Compound & Symmetry & Functional & Result \\
\hline
rock-salt ScN & Fm-3m & r2SCAN & unit cell volume (Z = 4) 91.01 Å³; volume per atom 11.38 Å³ \\
Na2MnI6 & Fm-3m & r2SCAN & unit cell volume 1369 Å³; number of formula units Z 4 \\
strontium calcium iron silicide (Sr2CaFe3Si6) & C2/m, monoclinic & PBEsol & unit cell volume 426.3 Å³; number of atoms in the cell 24 \\
Hf2ZrTiO8 & Amm2 & MACE-MPA-0 (machine-learned potential) & unit cell volume (24 atoms) 268.5 Å³ \\
P2NH3I4 & P1, triclinic & PBE+D3 & unit cell volume (20 atoms) 502.8 Å³; volume per atom 25.14 Å³ \\
Ti6SnGePt & P-6, hexagonal & r2SCAN & unit cell volume (Z = 1) 155.6 Å³; volume per atom 17.28 Å³ \\
IrAg3 & Pm-3m & WC & unit cell volume 63.88 Å³; number of atoms in the cell 4 \\
1T-HfTe2 & P-3m1 & r2SCAN+rVV10 & unit cell volume (3 atoms) 92.58 Å³ \\
HfZrMo4N6 & R3 & PBE & unit cell volume (hexagonal axes) 386.9 Å³; number of formula units Z 3 \\
cadmium magnesium zinc oxide (CdMg4ZnO6) & Cm, monoclinic & r2SCAN & unit cell volume (Z = 2) 300.3 Å³ \\
chromium niobium vanadium oxide (CrNbVO6) & P4_2nm, tetragonal & PBE+U & unit cell volume (Z = 2) 194.0 Å³ \\
Hf3SnO8 & Amm2 & PBE & unit cell volume 274.6 Å³; number of formula units Z 2; volume per atom 11.44 Å³ \\
cubic perovskite CsEuF3 & - & r2SCAN & unit cell volume 109.1 Å³; number of formula units Z 1; volume per atom 21.82 Å³ \\
TiAg6Al5 & Cmmm & optPBE-vdW & unit cell volume (24 atoms) 411.1 Å³ \\
BeB3O5F & Pc, monoclinic & r2SCAN & unit cell volume (Z = 2) 173.2 Å³ \\
α-GeTe & R3m, rhombohedral & PET-OMAD-S (machine-learned potential) & unit cell volume (hexagonal axes, 6 atoms) 156.6 Å³ \\